First-principles data

PBEsol + SOC predicts that Pd3Bi2S2 [I213] has a superconducting energy gap of 0.024 meV, a λ_L of 85 nm, a coherence length of 2800 nm, an electronic heat capacity coefficient renormalised by electron-phonon coupling of 6.3 mJ/(K² mol of formula units), a DOS at E_F summed over both spin channels of 0.27 per eV per atom and a plasma frequency of 2.7 eV.

r²SCAN+rVV10 with HSE06 band edges predicts that Br substituting for S (Br_S) in MgPSeS2 [C2/m] has an emission bandwidth at room temperature for electron capture by a center of charge +1 of 0.58 eV.

r2SCAN predicts that CuTaW2Te6 [Cmc21] has a net magnetic moment μ of 0.00 μB/atom.

r2SCAN predicts that K2NiP2 [Cmcm] has a calculated density of 2.71 g/cm^3, a decomposition energy ΔE_d (compound minus competing phases) of -35 meV/atom and an E_coh of 3.21 eV/atom.

r²SCAN + SOC predicts that Sc3Co2In [P4/mmm] has a Co orbital moment for magnetization along the c axis of 0.043 μB and an orbital magnetic moment of cobalt with spins along the a axis of 0.048 μB.

HSE06 gives the I vacancy (V_I) in NdBi2O4I [P4/mmm] (remark: 4f levels left out) an E(+/0) - E_VBM of 2.04 eV and an E_CBM - E(+/0) of 0.00 eV.

HSE06 predicts that Pt2SnO6 [P-31m] has a calculated VBM–CBM gap of 1.97 eV.

r2SCAN predicts that Sr3Ag2Al9 [Immm] (remark: metallic, and in good metals electrons carry most of the heat) has a Pugh ratio (K/G) of 1.26, a longitudinal sound velocity v_L of 5.57 km/s, a speed of sound (transverse waves) of 3.46 km/s, a mean acoustic wave velocity of 3.81 km/s, a Debye temp. of 407 K and a κ_min of 0.90 W/(m K).

r2SCAN predicts that YIr4Ge6 [I-42m] has a free-carrier plasma frequency of 2.87 eV, an RMS Fermi velocity of 5.31 ×10⁵ m/s, a product of electrical resistivity ρ and carrier mean free path λ of 32.8 ×10⁻¹⁶ Ω m², a minimum plasma energy ħω_p of 0.87 eV, a largest principal value of ω_p of 3.47 eV and a resistivity–mean free path product along the best axis of 22.7 ×10⁻¹⁶ Ω m².

r²SCAN+rVV10 predicts that Ru(0001) with a ZrTe2(0001) overlayer has a work of separation of 1.56 J m-2, a shortest nearest-neighbour distance across the interface of 2.58 angstrom and a work function difference (film minus the substrate) of -0.10 eV.

r2SCAN predicts that LaNb2Ni9 [R-3m] has a modulus of the niobium nuclear quadrupole coupling e²Qq/h of 39.6 MHz and a highest NQR transition frequency for Nb of 6.60 MHz.

r2SCAN gives hexagonal tantalum diboride an Eliashberg coupling constant λ of 1.12, a proportion of the total e-ph coupling strength λ carried by the three lowest-lying branches of 76 %, a critical temperature for superconductivity of 15 K, a superconducting Tc from anisotropic theory of 16 K, a T_c^McMillan of 16 K and an Allen–Dynes T_c of 18 K.

r2SCAN predicts that Sn on C's site next to interstitial H in C [Fd-3m] has an E(+/0) - E_VBM of 2.19 eV and an E(0/-) - E_VBM of 3.24 eV.

r2SCAN predicts that Y4GaSeS2 [P2/m] has a small-sphere absorption in water over the 400–700 nm range of 25 μm²/μm³ and a small-sphere absorption in water over the 700–1350 nm range of 10 μm²/μm³.

r²SCAN with HSE06 band edges gives the Sr vacancy (V_Sr) in CaFe2O4-type strontium yttrium oxide (remark: further charges may be stable) an E_ZPL (electron capture, initial charge -1) of 4.38 eV, a reorganisation energy λ for electron capture by a centre of charge -1 of 1.25 eV, an avg. phonon energy (e⁻ capture at q = -1) of 48 meV, a Huang–Rhys factor S (lower bound, electron capture, q = -1) of 26.3, a classical nonradiative multiphonon (NMP) barrier for electron capture in charge state -1 of 1.94 eV and a photoluminescence peak energy for radiative recombination of a conduction-band electron with the defect in charge state -1 of 3.12 eV.

r²SCAN+rVV10 predicts that Tl2MnSnTe4 [I-42m] has a Pugh ratio (K/G) of 1.83, a longitudinal sound velocity v_L of 2.57 km/s, a speed of sound (transverse waves) of 1.44 km/s, a mean acoustic wave velocity of 1.61 km/s, a Debye temp. of 150 K and a κ_min of 0.30 W/(m K).